DFT results

r2SCAN+rVV10 predicts that SnWO5 (P-1, No. 2) has a volumetric mass density of 7.49 g/cm^3.